r²SCAN+rVV10 with HSE06 band edges gives the V_Si defect in Ge₂SiS₄ (space group P2₁/c, monoclinic) (in the growth that favours it most) (remark: further charges may be stable) a formation energy at the VBM for charge state +2 of 0.89 eV, a formation energy at the VBM for charge state +1 of 1.63 eV, a formation energy at the VBM for charge state 0 of 2.36 eV, a formation energy at the VBM for charge state -1 of 3.51 eV, a formation energy at the VBM for charge state -2 of 4.56 eV and a formation energy at the VBM for charge state -4 of 8.03 eV.
r²SCAN+U gives Rb₂CuV₂O₄(PO₄)₂ (space group P2₁/c, monoclinic) a calculated minimum direct band gap of 2.49 eV.
r²SCAN+rVV10 gives BaAu₂VSe₄ (space group I222, orthorhombic) a D_calc of 6.93 g/cm³.
r²SCAN+U predicts that Ba₂La₂Mn₄O₁₁ (space group Cmmm, orthorhombic) (at 600 K) has a lattice contribution to the thermal conductivity of 2.3 W/(m·K), an isotope-pure lattice thermal conductivity (LTC) of 2.3 W/(m·K), a lattice thermal conductivity at a crystallite size of 100 nm of 2.0 W/(m·K), a phonon thermal diffusivity Dph of 0.77 mm²/s, a CV of 3.03 MJ/(m³ K) and a heat-capacity-weighted anharmonic linewidth (% of frequency) of 5.6.
r²SCAN+U+rVV10 predicts that MgMnSnCl₆ (space group P3̄1c, trigonal) has a calculated minimum direct band gap of 3.55 eV and a calculated E_gap with SO coupling of 3.34 eV.
r2SCAN meta-GGA gives Ta4VRu5 (space group P4/mmm) a plasma frequency of 4.75 eV, a r.m.s. Fermi speed of 3.93 ×10⁵ m/s, a ρ0 × λ of 9.86 ×10⁻¹⁶ Ω m², a lowest Drude plasma frequency of 3.54 eV, a maximum plasma energy ħω_p of 5.25 eV and a resistivity–mean free path product along the best axis of 8.34 ×10⁻¹⁶ Ω m².
When undoped CuSbS2 (Pnma) is measured, the band gap is 1.5 eV. HSE06 hybrid DFT gives the Pt_Sb defect in chalcostibite copper antimony disulfide (1 in 8) a calculated largest eigenvalue gap in the neighborhood of the Fermi level of 0.390 eV and a calculated highest occupied to lowest unoccupied eigenvalue gap of 0.000 eV.
rVV10 gives ordered Ga₀.₆₂₅Al₀.₃₇₅Te₀.₁₂₅Se₀.₈₇₅ (space group P3m1, trigonal) (-2.25% biaxial strain in the (0001) plane, other dimensions held) a lowest ω_opt(Γ) (< 0 if imaginary) of 13.75 cm-1.
GGA-PBEsol predicts that Pt₄Co₂PdNi (space group Amm2, orthorhombic) has a near-Fermi-level density of states (DOS, window half-width ≈ 0.2 eV) of 1.321 states/eV per atom, a DOS spin polarization near EF of -55.05 % and a maximum spin magnetic moment on a single atom of 2.003 μ_B.
r2SCAN meta-GGA gives ZrTaC₂ (space group R3̄m, rhombohedral) a rigidity modulus of 209 GPa and a Young modulus of 503 GPa.
r2SCAN meta-GGA gives Sr₃Al₃N₅ (space group P1̄, triclinic) a D_calc of 4.26 g/cm³, an energy relative to the most stable decomposition products of -3 meV/atom and a cohesive energy of 4.94 eV per atom.
r2SCAN meta-GGA predicts that ordered Hf₁.₅Zr₁.₅Al (space group R32, rhombohedral) has a cohesion energy calculated with SO coupling of 5.45 eV per atom.
r2SCAN meta-GGA gives gadolinium-155 Mössbauer spectra of GdCrS₃ (space group Pnma, orthorhombic) a Gd IS (vs. SmPd₃ source) of 0.62 mm/s, an eQV_zz(Gd) of -0.88 mm/s, a Vzz(Gd) of -2.00 ×10²¹ V/m² and an EFG asymmetry parameter η at the Gd site of 0.21.
r2SCAN meta-GGA predicts that ordered In₀.₄Al₀.₆As₀.₆P₀.₄ (space group R3m, rhombohedral) (-1% biaxial strain in the (0001) plane) has a unit-cell edge length a of 4.040 Å, a unit-cell parameter c of 50.17 Å, a D_calc of 4.196 g/cm³, a mean distance to the closest neighbouring atom of 2.430 Å, a shortest center-to-vertex distance in the As coordination polyhedron of 2.459 Å and a d_max from As to its first coordination shell of 2.635 Å.
r2SCAN meta-GGA predicts that Au₅CdSi (space group Cm, monoclinic) has a calculated energy gap of 0.00 eV.
r2SCAN meta-GGA gives Ba2In4GaSn3 (space group P-4m2) a 5p orbital population per Ba atom (occupied states) of 6.0, a DOS-weighted average of E − EF over occupied Ba 5p states of -14.65 eV, a 5s orbital population per In atom (occupied states) of 1.2, a DOS-weighted average of E − EF over occupied In 5s states of -5.76 eV, a 5p orbital population per In atom (occupied states) of 2.1 and a DOS-weighted average of E − EF over occupied In 5p states of -3.52 eV.